[PBE0] InGaZnO₄ [P2/m], H–F defect pair (Hᵢ–Fᵢ), modeled as an ordered alloy (remark: F_i–H_i(+2) is lower with its parts further apart; the host may rearrange around F_i–H_i(+2); F_i(+1) can rearrange into a lower defect; F_i can rearrange into a lower defect): binding energy (positive if they attract) (F_i(+1) + H_i(+1) → F_i–H_i(+2)) = 0.03 eV
[PBE0] monoclinic HfO2 [P21/c], Nb on Hf's site next to Zr on Hf's site: binding energy (positive if they attract) (Nb_Hf(+1) + Zr_Hf(0) → Nb_Hf–Zr_Hf(+1)) = 0.01 eV, binding energy (positive if they attract) (Nb_Hf(0) + Zr_Hf(0) → Nb_Hf–Zr_Hf(0)) = 0.01 eV, binding energy (positive if they attract) (Nb_Hf(-1) + Zr_Hf(0) → Nb_Hf–Zr_Hf(-1)) = 0.03 eV
[PBE0] c-BN, vacancy–Si defect pair (Va_B–Si_B) (remark: v_B(-3) may not be converged): binding energy (positive if they attract) (Si_B(+1) + v_B(-3) → Si_B–v_B(-2)) = 2.63 eV
[DFT-HSE06] cubic ZnS, vacancy–Ag defect pair (Va_Zn–Ag_Zn) (remark: Ag_Zn–v_Zn(+1) can rearrange into a lower defect; the host may rearrange around Ag_Zn–v_Zn(+1); Ag_Zn–v_Zn can rearrange into a lower defect; the host may rearrange around v_Zn(+1)): binding energy (positive if they attract) (Ag_Zn(0) + v_Zn(+1) → Ag_Zn–v_Zn(+1)) = 0.53 eV
[DFT-HSE06] zinc-blende CdTe, Na–In defect pair (Na_Cd–In_Cd): binding energy (positive if they attract) (Fermi level at the valence band's top) = 0.32 eV, binding energy (positive if they attract) (Fermi level at mid-gap) = 0.32 eV, binding energy (positive if they attract) (Fermi level at the conduction band's bottom) = 0.32 eV, binding energy (positive if they attract) (between neutral defects) = 1.83 eV
[DFT-HSE06] Si₂N₂O [Cmc2₁], N–Al defect pair (N_O–Al_Si): binding energy (positive if they attract) (Fermi level at the valence band's top) = 0.07 eV, binding energy (positive if they attract) (Fermi level at mid-gap) = -1.47 eV, binding energy (positive if they attract) (Fermi level at the conduction band's bottom) = -1.70 eV, binding energy (positive if they attract) (between neutral defects) = 0.41 eV
[DFT-HSE06] HfZrO4 [Pc], Al on Zr's site next to Sr on Hf's site, an ordered alloy: binding energy (positive if they attract) (Fermi level at mid-gap) = -0.03 eV, binding energy (positive if they attract) (Fermi level at the conduction band's bottom) = -0.03 eV
[DFT-HSE06] zinc-blende SiGe [F-43m], As on Si's site next to B on Ge's site, an ordered alloy: binding energy (positive if they attract) (As_Si(+1) + B_Ge(-1) → As_Si–B_Ge(0)) = 0.27 eV
[PBE0] β-Ga₂O₃ [C2/m], Li–Li defect pair (Li_Ga–Li_Ga) (remark: Li_Ga–Li_Ga(-4) may not be converged): binding energy (positive if they attract) (Li_Ga(-2) + Li_Ga(-2) → Li_Ga–Li_Ga(-4)) = -1.50 eV
[PBE0] monoclinic ZrO₂, Ge–C defect pair (Ge_Zr–C_O) (remark: the host may rearrange around C_O–Ge_Zr(+6); C_O–Ge_Zr(+6) may not be converged; C_O(+6) may not be converged): binding energy (positive if they attract) (C_O(+6) + Ge_Zr(0) → C_O–Ge_Zr(+6)) = 1.03 eV
[DFT-r2SCAN] diamond-cubic Ge [Fd-3m], In on Ge's site next to N on Ge's site: binding energy (positive if they attract) (In_Ge(-1) + N_Ge(+1) → In_Ge–N_Ge(0)) = 1.29 eV
[DFT-r2SCAN] wurtzite GaN, vacancy–C defect pair (Va_N–C_Ga) (remark: C_Ga–v_N can rearrange into a lower defect): binding energy (positive if they attract) (C_Ga(+1) + v_N(+3) → C_Ga–v_N(+4)) = 1.15 eV, binding energy (positive if they attract) (C_Ga(+1) + v_N(+1) → C_Ga–v_N(+2)) = 1.11 eV, binding energy (positive if they attract) (C_Ga(+1) + v_N(0) → C_Ga–v_N(+1)) = 1.83 eV, binding energy (positive if they attract) (C_Ga(+1) + v_N(-1) → C_Ga–v_N(0)) = 1.87 eV
[DFT-r2SCAN] HfSiO₄ [I4₁/amd], P–Al defect pair (P_Si–Al_Si) (remark: Al_Si–P_Si(-4) has rearranged away from the named sites; some electrons of Al_Si–P_Si(-4) may be the host's own; some electrons of P_Si(-3) may be the host's own): binding energy (positive if they attract) (Al_Si(-1) + P_Si(-3) → Al_Si–P_Si(-4)) = -0.70 eV
[DFT-r2SCAN] 2H-WSe₂, tungsten–selenium divacancy (Va_W–Va_Se) (remark: v_Se–v_W(-3) may not be converged): binding energy (positive if they attract) (v_Se(-1) + v_W(-2) → v_Se–v_W(-3)) = 1.41 eV
[DFT-HSE06] alpha-quartz SiO₂, N–Al defect pair (N_O–Al_Si): binding energy (positive if they attract) (Fermi level at mid-gap) = -0.33 eV, binding energy (positive if they attract) (Fermi level at the conduction band's bottom) = -2.04 eV, binding energy (positive if they attract) (between neutral defects) = 1.60 eV
[PBE0] A-La₂O₃, Y–Hf defect pair (Y_La–Hf_La): binding energy (positive if they attract) (Hf_La(+1) + Y_La(0) → Hf_La–Y_La(+1)) = 0.17 eV